According to DFT-r2SCAN, Ti4SiPN2 [P-6m2] has a Ti 3d contribution to N(EF) in states per eV per Ti atom of 0.55, a Si 3p contribution to N(EF) in states per eV per Si atom of 0.24, a P 3p contribution to N(EF) in states per eV per P atom of 0.067 and a N 2p contribution to N(EF) in states per eV per N atom of 0.054. At the r2SCAN+rVV10 level, CuSBr [P-3m1] shows a Cu 3d contribution to N(EF) in states per eV per Cu atom of 0.31, a S 3p contribution to N(EF) in states per eV per S atom of 0.33 and a Br 4p contribution to N(EF) in states per eV per Br atom of 0.23. At the DFT-r2SCAN level, Y3Sc [Imm2] shows an Y 4d contribution to N(EF) in states per eV per Y atom of 0.75 and a Sc 3d contribution to N(EF) in states per eV per Sc atom of 0.79. At the DFT-r2SCAN level, SrMnRuGe2 [I-4m2] shows a Sr 4d contribution to N(EF) in states per eV per Sr atom of 0.21, a Mn 3d contribution to N(EF) in states per eV per Mn atom of 0.52, a Ru 4d contribution to N(EF) in states per eV per Ru atom of 0.68, a Ge 4s contribution to N(EF) in states per eV per Ge atom of 0.030 and a Ge 4p contribution to N(EF) in states per eV per Ge atom of 0.19. At the DFT-r2SCAN level, Ca2RhCu3Ge4 [P-4m2] shows a Ca 3d contribution to N(EF) in states per eV per Ca atom of 0.35, a Rh 4d contribution to N(EF) in states per eV per Rh atom of 0.90, a Cu 3d contribution to N(EF) in states per eV per Cu atom of 0.13, a Ge 4s contribution to N(EF) in states per eV per Ge atom of 0.058 and a Ge 4p contribution to N(EF) in states per eV per Ge atom of 0.42. According to DFT-r2SCAN, Rh2ZnSn [P4/mmm] has a Rh 4d contribution to N(EF) in states per eV per Rh atom of 0.38, a Zn 3d contribution to N(EF) in states per eV per Zn atom of 0.007, a Sn 5s contribution to N(EF) in states per eV per Sn atom of 0.059 and a Sn 5p contribution to N(EF) in states per eV per Sn atom of 0.19. At the DFT-r2SCAN level, ZrRuZn11 [C2/m] shows a Zr 4d contribution to N(EF) in states per eV per Zr atom of 1.36, a Ru 4d contribution to N(EF) in states per eV per Ru atom of 0.98 and a Zn 3d contribution to N(EF) in states per eV per Zn atom of 0.011. According to DFT-r2SCAN, BaZrPt [P4/nmm] has a Ba 5d contribution to N(EF) in states per eV per Ba atom of 0.95, a Zr 4d contribution to N(EF) in states per eV per Zr atom of 1.17 and a Pt 5d contribution to N(EF) in states per eV per Pt atom of 0.16. At the DFT-r2SCAN level, Sc4RhPt5 [C2/m] shows a Sc 3d contribution to N(EF) in states per eV per Sc atom of 0.37, a Rh 4d contribution to N(EF) in states per eV per Rh atom of 0.40 and a Pt 5d contribution to N(EF) in states per eV per Pt atom of 0.18. According to r2SCAN+rVV10, CdZnAsBr [R3m] has a Cd 4d contribution to N(EF) in states per eV per Cd atom of 0.00, a Zn 3d contribution to N(EF) in states per eV per Zn atom of 0.003, an As 4s contribution to N(EF) in states per eV per As atom of 0.00, an As 4p contribution to N(EF) in states per eV per As atom of 0.050 and a Br 4p contribution to N(EF) in states per eV per Br atom of 0.00. According to DFT-r2SCAN, Ti2V2Al3 [Cmmm] has a Ti 3d contribution to N(EF) in states per eV per Ti atom of 1.25, a V 3d contribution to N(EF) in states per eV per V atom of 1.06 and an Al 3p contribution to N(EF) in states per eV per Al atom of 0.19. According to DFT-r2SCAN, CaZrPt2As2 [P6_3/mmc] has a Ca 3d contribution to N(EF) in states per eV per Ca atom of 0.19, a Zr 4d contribution to N(EF) in states per eV per Zr atom of 0.69, a Pt 5d contribution to N(EF) in states per eV per Pt atom of 0.27, an As 4s contribution to N(EF) in states per eV per As atom of 0.011 and an As 4p contribution to N(EF) in states per eV per As atom of 0.30. At the DFT-r2SCAN level, BaCu3As2 [C2/m] shows a Ba 5d contribution to N(EF) in states per eV per Ba atom of 0.23, a Cu 3d contribution to N(EF) in states per eV per Cu atom of 0.18, an As 4s contribution to N(EF) in states per eV per As atom of 0.015 and an As 4p contribution to N(EF) in states per eV per As atom of 0.52. At the DFT-r2SCAN level, Sc2Ni9Cu [P4/mmm] shows a Sc 3d contribution to N(EF) in states per eV per Sc atom of 0.28, a Ni 3d contribution to N(EF) in states per eV per Ni atom of 0.85 and a Cu 3d contribution to N(EF) in states per eV per Cu atom of 0.44. At the DFT-r2SCAN level, HfAu4 [Pnma] shows a Hf 5d contribution to N(EF) in states per eV per Hf atom of 0.67 and an Au 5d contribution to N(EF) in states per eV per Au atom of 0.067. At the DFT-r2SCAN level, Nb2Pd9Te [P4/mmm] shows a Nb 4d contribution to N(EF) in states per eV per Nb atom of 0.79, a Pd 4d contribution to N(EF) in states per eV per Pd atom of 0.15, a Te 5s contribution to N(EF) in states per eV per Te atom of 0.084 and a Te 5p contribution to N(EF) in states per eV per Te atom of 0.36. At the r2SCAN+rVV10 level, AsTeSe3 [P2_1/m] shows an As 4s contribution to N(EF) in states per eV per As atom of 0.019, an As 4p contribution to N(EF) in states per eV per As atom of 0.090, a Te 5s contribution to N(EF) in states per eV per Te atom of 0.005, a Te 5p contribution to N(EF) in states per eV per Te atom of 0.38 and a Se 4p contribution to N(EF) in states per eV per Se atom of 0.16. According to r2SCAN+rVV10, Ba2PdAuBi2 [P-6m2] has a Ba 5d contribution to N(EF) in states per eV per Ba atom of 0.15, a Pd 4d contribution to N(EF) in states per eV per Pd atom of 0.27, an Au 5d contribution to N(EF) in states per eV per Au atom of 0.063, a Bi 6s contribution to N(EF) in states per eV per Bi atom of 0.009 and a Bi 6p contribution to N(EF) in states per eV per Bi atom of 0.39. At the DFT-r2SCAN level, ScTi3Pd12 [P4/mmm] shows a Sc 3d contribution to N(EF) in states per eV per Sc atom of 0.092, a Ti 3d contribution to N(EF) in states per eV per Ti atom of 0.22 and a Pd 4d contribution to N(EF) in states per eV per Pd atom of 0.022. At the DFT-r2SCAN level, ScMn5Ga7 [Imm2] shows a Sc 3d contribution to N(EF) in states per eV per Sc atom of 0.65, a Mn 3d contribution to N(EF) in states per eV per Mn atom of 0.77, a Ga 4s contribution to N(EF) in states per eV per Ga atom of 0.047 and a Ga 4p contribution to N(EF) in states per eV per Ga atom of 0.22. According to DFT-r2SCAN, Pt6CuSb [P4/mmm] has a Pt 5d contribution to N(EF) in states per eV per Pt atom of 0.86, a Cu 3d contribution to N(EF) in states per eV per Cu atom of 0.29, a Sb 5s contribution to N(EF) in states per eV per Sb atom of 0.023 and a Sb 5p contribution to N(EF) in states per eV per Sb atom of 0.094. According to DFT-r2SCAN, Rb4KCd3F12 [Im-3m] has a Cd 4d contribution to N(EF) in states per eV per Cd atom of 0.44 and a F 2p contribution to N(EF) in states per eV per F atom of 0.36. At the DFT-r2SCAN level, Gd2Co3Ge5 [C2/c] shows a Gd 5d contribution to N(EF) in states per eV per Gd atom of 0.31, a Gd 4f contribution to N(EF) in states per eV per Gd atom of 0.026, a Co 3d contribution to N(EF) in states per eV per Co atom of 0.52, a Ge 4s contribution to N(EF) in states per eV per Ge atom of 0.015 and a Ge 4p contribution to N(EF) in states per eV per Ge atom of 0.15. At the DFT-r2SCAN level, Hf2PdAl8 [P4/mmm] shows a Hf 5d contribution to N(EF) in states per eV per Hf atom of 0.66, a Pd 4d contribution to N(EF) in states per eV per Pd atom of 0.12 and an Al 3p contribution to N(EF) in states per eV per Al atom of 0.20. According to DFT-r2SCAN, La3C3Cl2 [P2_1/c] has a La 5d contribution to N(EF) in states per eV per La atom of 0.46, a La 4f contribution to N(EF) in states per eV per La atom of 0.12, a C 2p contribution to N(EF) in states per eV per C atom of 0.23 and a Cl 3p contribution to N(EF) in states per eV per Cl atom of 0.017. According to DFT-r2SCAN, Sr2Pd4AgGe3 [P-4m2] has a Sr 4d contribution to N(EF) in states per eV per Sr atom of 0.40, a Pd 4d contribution to N(EF) in states per eV per Pd atom of 0.28, an Ag 4d contribution to N(EF) in states per eV per Ag atom of 0.063, a Ge 4s contribution to N(EF) in states per eV per Ge atom of 0.046 and a Ge 4p contribution to N(EF) in states per eV per Ge atom of 0.63. At the DFT-r2SCAN level, La7PN5 [Cmcm] shows a La 5d contribution to N(EF) in states per eV per La atom of 0.44, a La 4f contribution to N(EF) in states per eV per La atom of 0.048, a P 3p contribution to N(EF) in states per eV per P atom of 0.046 and a N 2p contribution to N(EF) in states per eV per N atom of 0.035. According to DFT-r2SCAN, Ca3Au6Zn5 [Pmmn] has a Ca 3d contribution to N(EF) in states per eV per Ca atom of 0.44, an Au 5d contribution to N(EF) in states per eV per Au atom of 0.057 and a Zn 3d contribution to N(EF) in states per eV per Zn atom of 0.005. At the DFT-r2SCAN level, La7Fe4C9 [C2/m] shows a La 5d contribution to N(EF) in states per eV per La atom of 0.31, a La 4f contribution to N(EF) in states per eV per La atom of 0.041, a Fe 3d contribution to N(EF) in states per eV per Fe atom of 0.26 and a C 2p contribution to N(EF) in states per eV per C atom of 0.060. At the DFT-r2SCAN level, La2Ni3Cu [Fmmm] shows a La 5d contribution to N(EF) in states per eV per La atom of 0.58, a La 4f contribution to N(EF) in states per eV per La atom of 0.042, a Ni 3d contribution to N(EF) in states per eV per Ni atom of 0.37 and a Cu 3d contribution to N(EF) in states per eV per Cu atom of 0.092. At the r2SCAN+rVV10 level, Mg2RhBi5 [Cmcm] shows a Rh 4d contribution to N(EF) in states per eV per Rh atom of 0.54, a Bi 6s contribution to N(EF) in states per eV per Bi atom of 0.038 and a Bi 6p contribution to N(EF) in states per eV per Bi atom of 0.45. At the r2SCAN+rVV10 level, Y6ZnTe3Se2 [C2/m] shows an Y 4d contribution to N(EF) in states per eV per Y atom of 0.57, a Zn 3d contribution to N(EF) in states per eV per Zn atom of 0.025, a Te 5s contribution to N(EF) in states per eV per Te atom of 0.005, a Te 5p contribution to N(EF) in states per eV per Te atom of 0.083 and a Se 4p contribution to N(EF) in states per eV per Se atom of 0.045.